Calculated properties

crystal & space group & functional & volume of the conventional unit cell [Å³] & number of formula units Z \\
\hline
trigonal AuSbSn & P3m1 & r²SCAN-L & 75.80 & 1 \\